Computed values

Crystal; Space group; Theory; Result
Zn₇S₃Te₄; Imm2, no. 44; PBEsol; "unit-cell volume 669.9 Å³; number of formula units Z 2; volume per atom 23.92 Å³"
CuNi2VS4; P-42m; PBEsol; unit cell volume (Z = 1) 142.3 Å³
Cs2BaSrF6; P21/c; r2SCAN; "unit cell volume 460.6 Å³; number of formula units Z 2"
orthorhombic SrH₂; -; r2SCAN; "conventional cell volume 178.0 Å³; number of formula units Z 4"
Ag₂CdPb; F-43m, no. 216; r2SCAN; "unit cell volume (16 atoms) 347.0 Å³; volume per atom 21.69 Å³"
Sn₃S₂Se₄; C2/m, no. 12; rev-vdW-DF2; volume of the unit cell (Z = 2) 455.5 Å³
rhombohedral CrCl₃; -; rev-vdW-DF2; conventional cell volume (hexagonal axes, Z = 6) 523.9 Å³
Pd2Al; Pnma; r2SCAN0; "unit cell volume 169.7 Å³; number of atoms in the cell 12"